We ran r²SCAN on Sr₉Ti₄O₁₇ (I4/mmm, tetragonal) and found that its net magnetic moment per formula unit is 0.00 μB.

We ran r2SCAN+U on tetragonal spinel CuMn₂O₄ and found that its total magnetic moment per formula unit is 7.0 μB.

When corundum-type V₂O₃ (R-3c, rhombohedral) is calculated with LDA (remark: other calculations of this phase find no net moment), the magnetic moment per formula unit is 2.23 μB.

We ran r²SCAN on Li₂PdNpO₆ (R3, rhombohedral) and found that its magnetic moment per formula unit is 1.0 μB.

When Sb₈S₃ (R-3m, rhombohedral) is calculated with vdW-DF3-opt2, the magnetic moment is 0.00 μB per formula unit.

We ran MVS on VPt₂S₄Te₂ (C2/m, monoclinic) (remark: another spin order may be lower) and found that its total spin moment per formula unit is 1.32 μB.

When KMnSbI₆ (P312, trigonal) is calculated with LDA (remark: other calculations of this phase find no net moment), the total spin moment per formula unit is 5.00 μB.

When Be₅CN₂ (I-4m2, tetragonal) is calculated with r²SCAN, the total magnetic moment is 0.00 μB per formula unit.

When CeAu2Si2 (I4/mmm) is calculated with MS2 (remark: other calculations of this phase find no net moment), the magnetic moment is 0.99 μB per formula unit.

We ran TPSS on TiMnO₄ (P2₁/c, monoclinic) and found that its net moment per formula unit is 0.00 μB.

When Si₂BP (P222₁, orthorhombic) is calculated with r²SCAN, the magnetic moment per formula unit is 0.00 μB.

We ran r²SCAN on La4NiBe (Amm2) and found that its magnetic moment is 0.74 μB per formula unit.

We ran r²SCAN on Fe4Ir8In3Ga (Pm-3m) (remark: another spin order may be lower) and found that its total spin moment per formula unit is 17.99 μB.

We ran r2SCAN+rVV10 on RbGeBr₃ (Pc, monoclinic) and found that its total magnetic moment is 0.00 μB per formula unit.

We ran revTPSS on CoPd (P-6m2, hexagonal) and found that its net moment is 2.22 μB/formula unit.

We ran r2SCAN+U+rVV10 on PbMn3I8 (R-3m) and found that its net magnetic moment is 0.00 μB/formula unit.